Simulation summary

compound; symmetry; system; functional; remark; result
PdPt4S8; R-3m; at 600 K; r2SCAN meta-GGA; "metallic, and in good metals electrons carry most of the heat; the lattice part leaves out scattering by electrons, so may be too high"; "phonon thermal conductivity along the a axis 1.7 W/(m·K); lattice thermal conductivity along the b axis 1.7 W/(m·K); lattice thermal conductivity along the c axis 0.35 W/(m·K)"
Sr3W2O9; C2/c; strontium vacancy hopping, ion charge: 2, path: the easiest that leads in all three directions; r2SCAN on a learned potential's paths; -; Em (3D) 3.59 eV
ordered Hg0.25Cd0.75S; P-43m; -; HSE06 hybrid DFT; -; "calculated smallest direct band-gap energy Eg,dir 1.66 eV; calculated Eg (with SOC) 1.65 eV; calculated minimum direct band gap with spin-orbit coupling 1.65 eV"
Ca3Si; Pnma; -; r2SCAN meta-GGA; -; "C44 19.7 GPa; C55 23.0 GPa; C66 29.0 GPa"
monolayer Bi2Se3 on Sc(0001); -; -; r2SCAN+rVV10; the sheet didn't stay whole; "unrelaxed interfacial cleavage energy 5.770 J/m²; interlayer distance 1.786 angstrom; contact work function 3.746 eV; vacuum-level shift ΔE_vac upon sheet adsorption 1.348 eV"
NbS2I2; P-1; -; r2SCAN+rVV10 shifted to the HSE06 gap; -; "zero-frequency electronic refractive index 2.56; ε∞ 6.57; refractive index at 589 nm 2.78; birefringence in the long-wavelength limit 0.220; refractive-index anisotropy at 589 nm 0.325; absorption threshold for vertical transitions at α = 1 μm⁻¹ 2.51 eV"
SbSiAs4Te3; P-3; (10-13) surface; r2SCAN meta-GGA; -; E_surf 0.26 J/m²
Au2PbP2; Cmcm; -; r2SCAN meta-GGA; -; D(EF) with spin-orbit interaction 0.32 per eV per atom
Ta2PdS6; C2/m; tantalum-on-palladium antisite defect; r2SCAN+rVV10 with HSE06 band edges; further charges may be stable; "E(0/+) - E_VBM 0.29 eV; E_CBM - E(0/+) 0.02 eV"
trigonal La2O3 (0001)/CaGeN2 (110) stack; -; -; r2SCAN+rVV10 with HSE06 band edges; -; "ΔEv (La2O3 relative to CaGeN2) -1.25 eV; ΔEc (La2O3 relative to CaGeN2) 0.02 eV"
potassium tetrafluoropalladate(II); C2/m; (110) facet, 5.0 Å film; CHGNet 0.3.0+D3(BJ) (machine-learned potential); -; E_surf 0.38 J/m²
antifluorite dimagnesium carbide; -; -; HSE06 hybrid DFT; -; "ε∞ 7.57; optical refractive index 2.75; Δn 0.000; electronic zero-frequency reflectivity R(0) 0.218; electronic polarizability volume 6.53 Å³ per formula unit"
Ca2Pd2Zn; Immm; -; r2SCAN meta-GGA; -; "C11 121 GPa; C12 66.4 GPa; C13 41.7 GPa; C22 126 GPa; C23 34.6 GPa; C33 98.0 GPa"
FeIrAl2; P4/mmm; -; r2SCAN meta-GGA; -; "⟨q_Bader⟩(Fe) -1.23 e; ⟨q_Bader⟩(Ir) -2.58 e; ⟨q_Bader⟩(Al) 1.90 e"
Nb3Rh; Pm-3n; -1% biaxial strain in the (111) plane; DFT (PBEsol); -; lowest ω_opt(Γ) (< 0 if imaginary) 107.2 cm-1
delta-Pd2Al3; -; -; r2SCAN meta-GGA; -; "reflectance trough wavelength 410 nm; dip reflectivity R_dip 35 %"
L21 TaFe2Al; -; -; PBEsol+DMFT; -; "largest persistent d-electron local moment in the paramagnet 0.032 μ_B; instantaneous d-shell moment (maximum over sites) 1.616 μ_B"
glassy Ge0.1Sb0.28Se0.42S0.2; -; -; r2SCAN+rVV10; a learned potential made the glass; "average Born effective charge of Ge 2.64 e; average Born effective charge of S -1.94 e; average Born effective charge of Sb 3.01 e; average Born effective charge of Se -1.75 e"
Y(SeO3)F; P21/c; -; HSE06 hybrid DFT; -; calculated band-gap energy 5.81 eV
LaMg2GaSi; I4mm; -; r2SCAN meta-GGA; -; "Im ε_inter at ħω = 3 eV 14; Im ε_inter at ħω = 5 eV 8.0"
LiScSn2O6; R3; -; evGW@r2SCAN; -; calculated direct gap Eg,dir 5.263 eV
ordered LiAl0.25Ga0.75O2; P1; -; evGW0@PBEsol; -; calculated direct gap Eg,dir 6.364 eV
Cs3Ba2PaTe6; C2/m; -; r2SCAN+rVV10; -; volume 45.0 Å3/atom
Sn5Te6; R-3m; -; PBEsol + spin-orbit coupling; -; "unscreened plasma energy ħω_pl 2.9 eV; ⟨v_F²⟩^(1/2) 0.49 ×10⁶ m/s; density of states at the Fermi level for both spins 0.42 per eV per atom; EPC constant λ 0.49; λtr 0.52; median phonon energy weighted by α_tr²F(ω)/ω 7.8 meV"
FeNiP; P4/nmm; -; rev-vdW-DF2; -; formation energy -0.46 eV per atom
ordered Zr0.5Ti0.5Ni; P21/m; -; r2SCAN meta-GGA; -; mean imaginary part of the interband dielectric function from 800 to 2500 nm 44
lanthanum diarsenide; P21/c; p-type carriers; r2SCAN + spin-orbit coupling; The undoped crystal's own electrons and holes change the coefficient by 10 μV/K or more up to 10¹⁸ per cm³ at 300 K, up to 10¹⁹ at 600 K and up to 10²⁰ at 900 K, and the second set's often at heavier doping and lower temperature too. Those values, of which some even have their sign reversed, hang on the gap, and on giving electrons and holes the same relaxation time. r2SCAN usually makes a gap too narrow. HSE06 gives these bands a gap of 0.37 eV; "thermopower at 600 K for a doping level of 1e+18 cm⁻³ 17 uV/K; thermopower at 600 K for a doping level of 1e+19 cm⁻³ 256 uV/K; thermopower at 600 K for a doping level of 1e+20 cm⁻³ 199 uV/K; thermopower at 600 K for a doping level of 1e+21 cm⁻³ 82 uV/K"
SrSnSb2; I4/mcm; -; r2SCAN+rVV10; -; resistivity–mean free path product along the worst axis 100 ×10⁻¹⁶ Ω m²
ScTa4C4; I4/m; -; r2SCAN meta-GGA; -; "C11 455 GPa; C12 121 GPa; C13 119 GPa; C33 606 GPa; C44 153 GPa; C66 179 GPa"
Ca4MgPd5; P4/mmm; -; r2SCAN meta-GGA; -; volume 20.3 Å3/atom
RuNiCu2; R3m; -; DFT (PBEsol); -; formation energy 0.13 eV per atom
Mg2(AsO4)F; Cc; -; r2SCAN meta-GGA; -; K0 110 GPa